Within r2SCAN, perovskite KNiF$_{3}$ is found to have a cell parameter a of 3.994 angstrom, a volumetric mass density of 4.035 g/cm³ and a mean nearest-neighbour (NN) spacing of 2.162 angstrom. When KNiF3 (Pm-3m) is measured, a = 4.013 Å (perovskite, cubic or pseudocubic cell) and the density is 3.99 g/cm³ (perovskite).
Within r2SCAN, Ti5Pb3 (P63/mcm) (+2.4% uniaxial strain along [0001]) is found to have a cell parameter a of 8.143 angstrom, a length of lattice vector c of 5.660 angstrom, a volumetric mass density of 8.798 g/cm³, a mean nearest-neighbour (NN) spacing of 2.792 angstrom, a minimum distance from Pb to its nearest neighbors of 2.779 angstrom and a longest center-to-vertex distance in the Pb coordination polyhedron of 3.352 angstrom.
Within BLYP, chalcopyrite CuAlS$_{2}$ is found to have a cell parameter a of 5.436 angstrom and a length of lattice vector c of 10.689 angstrom. As measured, it has a = 5.323, c = 10.44 Å (chalcopyrite, 298 K).
Within r2SCAN, BeZn$_{3}$Te$_{4}$ (P$\bar{4}$3m, no. 215) is found to have a cell parameter a of 6.001 angstrom, a volumetric mass density of 5.499 g/cm³, a mean nearest-neighbour (NN) spacing of 2.543 angstrom, a minimum distance from Zn to its nearest neighbors of 2.638 angstrom and a longest center-to-vertex distance in the Zn coordination polyhedron of 2.638 angstrom.